Simulation summary

With DFT-r2SCAN, we obtain for zircon-type tantalum orthoborate (temperature: 300) a κ_L along c at 300 K (r2SCAN-BTE) of 51.85 W/(m K) and a κ_lat/α_linear (r2SCAN, 300 K) of 14.99 MW/m.
Calculations on orthorhombic Ba3SnS in No. 62 (temperature: 300) with r2SCAN+rVV10 yield a κ_L along c at 300 K (r2SCAN-BTE) of 0.79 W/(m K).
Calculations on WTeSe in P-3m1 (temperature: 300) with r2SCAN+rVV10 yield a κ_L along c at 300 K (r2SCAN-BTE) of 1.20 W/(m K).
With r2SCAN+rVV10, we obtain for tetragonal Ag2AuTaTe4 in No. 111 (temperature: 300) a κ_L along c at 300 K (r2SCAN-BTE) of 2.67 W/(m K).
With DFT-r2SCAN, we obtain for monoclinic Au3InO6 in No. 12 (temperature: 300) a κ_L along c at 300 K (r2SCAN-BTE) of 3.35 W/(m K).
Calculations on trigonal Al2Rh4O9 in No. 165 (temperature: 300) with DFT-r2SCAN yield a κ_L along c at 300 K (r2SCAN-BTE) of 28.33 W/(m K).
With DFT-r2SCAN, we obtain for AuInGeTe4 in I-4 (temperature: 300) a κ_L along c at 300 K (r2SCAN-BTE) of 0.78 W/(m K).
Calculations on monoclinic tin monoarsenide in No. 12 (temperature: 300) with r2SCAN+rVV10 yield a κ_L along c at 300 K (r2SCAN-BTE) of 4.85 W/(m K).
Calculations on tetragonal carbon dioxide in No. 122 (temperature: 300) with DFT-r2SCAN yield a κ_L along c at 300 K (r2SCAN-BTE) of 132.69 W/(m K).
Calculations on triclinic Sn4WO11 in No. 2 (temperature: 300) with DFT-r2SCAN yield a κ_L along c at 300 K (r2SCAN-BTE) of 17.23 W/(m K).
Calculations on rhombohedral BaSr3In6Ga2Ge15 in No. 146 (temperature: 300) with DFT-r2SCAN yield a κ_L along c at 300 K (r2SCAN-BTE) of 0.28 W/(m K).
Calculations on tetragonal CuGaSnTe4 in No. 82 (temperature: 300) with DFT-r2SCAN yield a κ_L along c at 300 K (r2SCAN-BTE) of 4.06 W/(m K).